First-principles data

Crystal  Space group  Theory  Result
Sr₃MgPd₈  R3m  r²SCAN  product of resistivity and electron mean free path along the least favourable axis 18.1 ×10⁻¹⁶ Ω m²
CdFeSnO₄  Imma  r²SCAN+U  product of resistivity and electron mean free path along the least favourable axis 738 ×10⁻¹⁶ Ω m²
Sn₃Se₄  R3̄m  r²SCAN+rVV10  product of resistivity and electron mean free path along the least favourable axis 69.7 ×10⁻¹⁶ Ω m²
Bi₂ScIrO₈  Cmmm  r²SCAN  product of resistivity and electron mean free path along the least favourable axis 82.4 ×10⁻¹⁶ Ω m²; current spin polarisation P 21 %
Ti₂Nb₂Co  I4/mmm  r²SCAN  product of resistivity and electron mean free path along the least favourable axis 31.9 ×10⁻¹⁶ Ω m²
CrU₂S₆  P2₁/c  r²SCAN  product of resistivity and electron mean free path along the least favourable axis 273 ×10⁻¹⁶ Ω m²; current spin polarisation P 95 %
Y₆Pt₂Te₃S  C2/m  r²SCAN+rVV10  product of resistivity and electron mean free path along the least favourable axis 47.0 ×10⁻¹⁶ Ω m²
Ni₂Rh₃Ir₂  P1̄  r²SCAN  product of resistivity and electron mean free path along the least favourable axis 8.66 ×10⁻¹⁶ Ω m²; current spin polarisation P -21 %